First-principles data

Crystal  Space group  Case  Functional  Remark  Result  expt.
Ca₃Au₂Zn₄  C2/m  -  r²SCAN  -  E_hull 30 meV per atom; cohesive energy Ec 2.62 eV per atom; density of states at the Fermi level 0.55 per eV per atom; γ_bare 11.70 mJ/(mol K²); density 6.58 g/cm3; ΔEf with SOC -0.526 eV per atom  -
NdMg₂Ag  Fm3̄m  -  r²SCAN  -  E_hull 123 meV per atom; density of states at the Fermi level 0.38 per eV per atom; γ_bare 3.64 mJ/(mol K²); density 5.50 g/cm3  -
Li₂Mg₂Hf₃N₆  R3̄m  -  r²SCAN, harmonic, at constant volume  -  CV(298 K) from r2SCAN harmonic phonons 239 J/(mol K)  -
Tl₂U₂TiSe₆  C2/m  -  r²SCAN+rVV10  -  E_hull 51 meV per atom; cohesive energy Ec 4.65 eV per atom; density of states at the Fermi level 0.28 per eV per atom; γ_bare 7.4 mJ/(mol K²); density 7.21 g/cm3; ΔEf with SOC -1.175 eV per atom  -
CaY2Zn  P4/mmm  -  r²SCAN  -  E_hull 72 meV per atom; cohesive energy Ec 3.08 eV per atom; density of states at the Fermi level 0.53 per eV per atom; γ_bare 4.96 mJ/(mol K²); density 3.88 g/cm3  -
Ba₂TiRuO₆  P4/mmm  P4/mmm ordering, 33% unlike pairs  PBEsol+DMFT  -  linear specific heat coefficient γ 21.92 mJ/(mol K²)  -
La₂Ni₄ZnGa₃  P4̄m2  -  PBEsol+DMFT  -  linear specific heat coefficient γ 21.34 mJ/(mol K²)  -
a-C-H-B (45 at.% H and 10 at.% B, balance C, 2.194 g/cm3)  -  -  r²SCAN+rVV10  a learned potential made the glass; the glass is under strong stress  phonon entropy Sph (T = 300 K) 0.490 k_B per atom; ZPE 234 meV per atom  -
CSi₅  Imm2  -  PET-OMAD-S (machine-learned potential)  -  lowest optical-branch frequency at the BZ center (negative for an imaginary mode) 138.8 cm-1; average linear CTE at 300 K 2.711 ×10⁻⁶ K⁻¹; Grüneisen parameter at 300 K 0.484; heat capacity Cp at 300 K 111.48 J/(mol K); third-law entropy at 298.15 K 102.90 J/(mol K)  -
Mg6CdZnO8  P4/mmm  -  r²SCAN  -  vibrational entropy at 50 K 8 J/(mol K); vibrational entropy at 100 K 46 J/(mol K); vibrational entropy at 200 K 166 J/(mol K); vibrational entropy at 298 K 280 J/(mol K); vibrational entropy at 600 K 523 J/(mol K); vibrational entropy at 1000 K 718 J/(mol K)  -
Ti2FeAl2  I41/amd  -  r²SCAN  -  E_hull 121 meV per atom; cohesive energy Ec 4.52 eV per atom; density of states at the Fermi level 0.20 per eV per atom; γ_bare 2.35 mJ/(mol K²); density 4.36 g/cm3  -
NbWMo₃  C2/m  -  r²SCAN  -  E_hull 35 meV per atom; cohesive energy Ec 6.31 eV per atom; density of states at the Fermi level 0.47 per eV per atom; γ_bare 5.55 mJ/(mol K²); density 11.64 g/cm3; ΔEf with SOC -0.046 eV per atom  -
Pd₃B  Pnma  -  r²SCAN  -  heat capacity at 50 K and constant volume 26.0 J/(mol K); heat capacity at 100 K and constant volume 56.4 J/(mol K); heat capacity at 200 K and constant volume 80.8 J/(mol K); heat capacity at 298 K and constant volume 90.0 J/(mol K); heat capacity at 600 K and constant volume 97.2 J/(mol K); heat capacity at 1000 K and constant volume 98.8 J/(mol K)  -
Mn₂ZnN  Cmcm  -  r²SCAN, harmonic, at constant volume  -  CV(298 K) from r2SCAN harmonic phonons 85.6 J/(mol K)  -
Sr3Pd4In2  C2/m  -  r²SCAN  -  E_hull 11 meV per atom; cohesive energy Ec 3.65 eV per atom; density of states at the Fermi level 0.48 per eV per atom; γ_bare 10.17 mJ/(mol K²); density 6.74 g/cm3  -
CaY₃Te₄  Cmmm  -  r²SCAN+rVV10  -  E_hull 35 meV per atom; cohesive energy Ec 4.79 eV per atom; density of states at the Fermi level 0.51 per eV per atom; γ_bare 9.60 mJ/(mol K²); density 5.77 g/cm3; ΔEf with SOC -1.621 eV per atom  -
Ba2Ir3PtSn4  P-4m2  -  r²SCAN  -  E_hull 51 meV per atom; cohesive energy Ec 4.97 eV per atom; density of states at the Fermi level 0.78 per eV per atom; γ_bare 18.3 mJ/(mol K²); density 10.69 g/cm3; ΔEf with SOC -0.531 eV per atom  -
Ru4Ga3Ge  Pmmm  -  r²SCAN  -  E_hull 2 meV per atom; cohesive energy Ec 5.01 eV per atom; density of states at the Fermi level 0.77 per eV per atom; γ_bare 14.64 mJ/(mol K²); density 10.55 g/cm3  -
Zr₄CoRh  P4/nmm  superlattice with a 2 + 2 repeat  PBEsol+DMFT  -  linear specific heat coefficient γ 20.442 mJ/(mol K²)  -
SrSnS₃  Cmcm  -  r²SCAN  -  heat capacity at 50 K and constant volume 32.5 J/(mol K); heat capacity at 100 K and constant volume 73.5 J/(mol K); heat capacity at 200 K and constant volume 106.5 J/(mol K); heat capacity at 298 K and constant volume 116.0 J/(mol K); heat capacity at 600 K and constant volume 122.5 J/(mol K); heat capacity at 1000 K and constant volume 124.0 J/(mol K)  -
YCo₄Zn  F4̄3m  -  r²SCAN  -  E_hull 102 meV per atom; cohesive energy Ec 4.15 eV per atom; density of states at the Fermi level 1.01 per eV per atom; γ_bare 14.28 mJ/(mol K²); density 7.80 g/cm3  -
O3-NaVS₂  -  -  r²SCAN  -  E_hull 0.0 meV per atom; cohesive energy Ec 4.24 eV per atom; density of states at the Fermi level 0.15 per eV per atom; γ_bare 1.44 mJ/(mol K²); density 3.17 g/cm3  -
a-Si–B–C (19 at.% Si, 28 at.% B and 53 at.% C, 2.455 g/cm3)  -  -  r²SCAN+rVV10  a learned potential made the glass  phonon entropy Sph (T = 300 K) 1.007 k_B per atom; ZPE 122 meV per atom  -
amorphous Hf78Sc22 oxide  -  -  r²SCAN+rVV10  a learned potential made the glass  phonon entropy Sph (T = 300 K) 2.38 k_B per atom; ZPE 67.9 meV per atom  -
amorphous silicon aluminum oxynitride (Al/(Si+Al) = 0.2, N/(N+O) = 0.8)  -  -  r²SCAN+rVV10  a learned potential made the glass  phonon entropy Sph (T = 300 K) 1.30 k_B per atom; ZPE 108 meV per atom  -
half-Heusler MgPdSb  -  -  r²SCAN  -  vibrational entropy at 50 K 12.0 J/(mol K); vibrational entropy at 100 K 38.4 J/(mol K); vibrational entropy at 200 K 80.1 J/(mol K); vibrational entropy at 298 K 107.7 J/(mol K); vibrational entropy at 600 K 158.7 J/(mol K); vibrational entropy at 1000 K 196.8 J/(mol K)  -
Pt₁₂In₃Sn  P4/mmm  -  r²SCAN  -  E_hull 2 meV per atom; cohesive energy Ec 5.34 eV per atom; density of states at the Fermi level 0.69 per eV per atom; γ_bare 26.2 mJ/(mol K²); density 17.97 g/cm3; ΔEf with SOC -0.397 eV per atom  -
germania (GeO2)  I4₁/amd  -  r²SCAN  -  lowest optical-branch frequency at the BZ center (negative for an imaginary mode) 181.0 cm-1; average linear CTE at 300 K 3.991 ×10⁻⁶ K⁻¹; Grüneisen parameter at 300 K 0.867; heat capacity Cp at 300 K 51.51 J/(mol K); third-law entropy at 298.15 K 44.37 J/(mol K)  GeO2 (amorphous): Grüneisen parameter 0.2 (293 K); GeO2 (amorphous, fused GeO2): linear thermal expansion coefficient 7.6 10⁻⁶/K; GeO2 (crII, P42/mnm): standard entropy 39.71 J/(mol K) (298.15 K); GeO2 (trigonal, C8 type, P3121): heat capacity 52.09 J/(mol K) (298 K)
CoB  Cmcm  double counting: fixed, bands: r2scan, kelvin: 600  r²SCAN+DMFT at 600 K with a fixed double counting  -  relative DMFT spectral weight of the magnetic ions at the poorer gap edge (taken as 0 for no gap or a gap set by a wide band) 0.00 %; electronic heat capacity coefficient by DMFT 1.8 mJ/(mol K²)  CoB (Pnma): Sommerfeld coefficient 0.66 mJ/(mol K²)
Ca2AgAu4Al3  P-4m2  -  r²SCAN  -  E_hull 53 meV per atom; cohesive energy Ec 3.74 eV per atom; density of states at the Fermi level 0.41 per eV per atom; γ_bare 9.7 mJ/(mol K²); density 8.50 g/cm3; ΔEf with SOC -0.610 eV per atom  -
La₆Ag₃Ga  P2₁/m  -  r²SCAN  -  E_hull 34 meV per atom; cohesive energy Ec 3.78 eV per atom; density of states at the Fermi level 0.83 per eV per atom; γ_bare 19.6 mJ/(mol K²); density 6.91 g/cm3  -
SrYNi₂P₂  P3̄m1  -  r²SCAN  -  E_hull 12 meV per atom; cohesive energy Ec 4.82 eV per atom; density of states at the Fermi level 0.29 per eV per atom; γ_bare 4.20 mJ/(mol K²); density 5.39 g/cm3  -